Simulation summary

orthorhombic BiO₄I (space group Pca2₁), V_Bi, in equilibrium with the phases into which the crystal would decompose / r2SCAN+rVV10 with HSE06 band edges / formation energy for EF in the middle of the band gap: 2.01 eV
indium(III) bromide (space group No. 148), Dy substituting for In, at the allowed chemical potentials that minimize its formation energy / r2SCAN+rVV10 with HSE06 band edges / formation energy for EF in the middle of the band gap: 0.11 eV
thortveitite (Sc₂Si₂O₇) (space group C2/m), V_Si, in the growth that favours it most / r2SCAN with HSE06 band edges (remark: further charges may be stable) / formation energy for EF in the middle of the band gap: 6.20 eV
zinc-blende GaAs, Pdᵢ, in the growth that favours it most / r2SCAN with HSE06 band edges (remark: further charges may be stable) / formation energy for EF in the middle of the band gap: 2.06 eV
tetragonal KNa₂O₂H (space group I4mm), Na_K, in the growth that favours it most / r2SCAN with HSE06 band edges / formation energy for EF in the middle of the band gap: 0.37 eV
orthorhombic Bi₂La₄S₉ (space group Pnma), V_S, site 4c at 0.5 0.25 0.61, in the growth that favours it most / r2SCAN+rVV10 with HSE06 band edges (remark: further charges may be stable) / formation energy for EF in the middle of the band gap: 0.89 eV
orthorhombic SnGe₃O₈ (space group Immm), Al_Ge, site 4f at 0.25 0.5 0, in the growth that favours it most / r2SCAN with HSE06 band edges (remark: further charges may be stable) / formation energy for EF in the middle of the band gap: 0.67 eV
Ruddlesden–Popper In₂La₂BaO₇, In_La, in the growth that favours it most / r2SCAN with HSE06 band edges / formation energy for EF in the middle of the band gap: 0.93 eV
monoclinic P₂N₆H₁₀S (space group P2₁/c), Hᵢ, in equilibrium with the phases into which the crystal would decompose / r2SCAN+rVV10 with HSE06 band edges / formation energy for EF in the middle of the band gap: 1.26 eV
CuGaTeS (space group Cc), Cu vacancy, in the growth that favours it most / r2SCAN with HSE06 band edges / formation energy for EF in the middle of the band gap: -0.20 eV
rhombohedral Ti₃Y₄GeO₁₄ (space group R3̄m), V_Ge, in the growth that favours it most / r2SCAN with HSE06 band edges / formation energy for EF in the middle of the band gap: 3.83 eV
cubic BaF₂ (space group Fm3̄m), S_F, in the growth that favours it most / r2SCAN with HSE06 band edges (remark: further charges may be stable) / formation energy for EF in the middle of the band gap: 2.97 eV
2H-MoS₂, H_S, in the growth that favours it most / r2SCAN+rVV10 with HSE06 band edges / formation energy for EF in the middle of the band gap: 1.92 eV
monoclinic GeIrSe (space group P2₁), I_Se, site 2a at 0.15 0.75 0.62, in the growth that favours it most / r2SCAN with HSE06 band edges (remark: further charges may be stable) / formation energy for EF in the middle of the band gap: 2.02 eV
tetragonal CdCuAgSiTe₄ (space group I4̄), Al_Si, in the growth that favours it most / r2SCAN+rVV10 with HSE06 band edges / formation energy for EF in the middle of the band gap: 0.13 eV